scheelite samarium vanadate, at 300 K; r2SCAN; upper cut-off frequency enclosing 50% of the integrated spectral thermal conductivity κ(ω) for 100 nm grains: 84 cm^-1; upper cut-off frequency enclosing 90% of the integrated spectral thermal conductivity κ(ω) for 100 nm grains: 277 cm^-1
Sr3EuCl8 (I4/mmm), at 300 K; r²SCAN+rVV10; upper cut-off frequency enclosing 50% of the integrated spectral thermal conductivity κ(ω) for 100 nm grains: 72 cm^-1; upper cut-off frequency enclosing 90% of the integrated spectral thermal conductivity κ(ω) for 100 nm grains: 166 cm^-1
AgNb3O8 (Ibam), at 300 K; r2SCAN; upper cut-off frequency enclosing 50% of the integrated spectral thermal conductivity κ(ω) for 100 nm grains: 133 cm^-1; upper cut-off frequency enclosing 90% of the integrated spectral thermal conductivity κ(ω) for 100 nm grains: 568 cm^-1
Sn₂Zn₂Sb₃P (C2), at 300 K; r²SCAN+rVV10; upper cut-off frequency enclosing 50% of the integrated spectral thermal conductivity κ(ω) for 100 nm grains: 50 cm^-1; upper cut-off frequency enclosing 90% of the integrated spectral thermal conductivity κ(ω) for 100 nm grains: 102 cm^-1
AgPd(SO4)2 (C2/m), at 300 K; r2SCAN; upper cut-off frequency enclosing 90% of the integrated spectral thermal conductivity κ(ω) for 100 nm grains: 225 cm^-1
ordered ZnTe₀.₅Se₀.₅ (Cm), at 300 K; r²SCAN+rVV10; upper cut-off frequency enclosing 50% of the integrated spectral thermal conductivity κ(ω) for 100 nm grains: 53 cm^-1; upper cut-off frequency enclosing 90% of the integrated spectral thermal conductivity κ(ω) for 100 nm grains: 104 cm^-1
AuOF (R3̄), at 300 K; r2SCAN; upper cut-off frequency enclosing 50% of the integrated spectral thermal conductivity κ(ω) for 100 nm grains: 29 cm^-1; upper cut-off frequency enclosing 90% of the integrated spectral thermal conductivity κ(ω) for 100 nm grains: 80 cm^-1
HfMgBi₂O₆ (P2₁/c), at 300 K; r2SCAN; upper cut-off frequency enclosing 50% of the integrated spectral thermal conductivity κ(ω) for 100 nm grains: 52 cm^-1; upper cut-off frequency enclosing 90% of the integrated spectral thermal conductivity κ(ω) for 100 nm grains: 243 cm^-1
Bi₂MgSrNa₂ (Pmc2₁), at 300 K; r²SCAN+rVV10; upper cut-off frequency enclosing 50% of the integrated spectral thermal conductivity κ(ω) for 100 nm grains: 33 cm^-1; upper cut-off frequency enclosing 90% of the integrated spectral thermal conductivity κ(ω) for 100 nm grains: 102 cm^-1
CrGa₂NiO₆ (C2/c), at 600 K; r²SCAN+U; upper cut-off frequency enclosing 50% of the integrated spectral thermal conductivity κ(ω) for 100 nm grains: 88 cm^-1; upper cut-off frequency enclosing 90% of the integrated spectral thermal conductivity κ(ω) for 100 nm grains: 224 cm^-1
half-Heusler RuTaSb, at 600 K; r2SCAN; upper cut-off frequency enclosing 50% of the integrated spectral thermal conductivity κ(ω) for 100 nm grains: 93 cm^-1; upper cut-off frequency enclosing 90% of the integrated spectral thermal conductivity κ(ω) for 100 nm grains: 165 cm^-1
V₂Mg₂BaO₈ (I4₁/acd), at 300 K; r2SCAN; upper cut-off frequency enclosing 50% of the integrated spectral thermal conductivity κ(ω) for 100 nm grains: 71 cm^-1; upper cut-off frequency enclosing 90% of the integrated spectral thermal conductivity κ(ω) for 100 nm grains: 292 cm^-1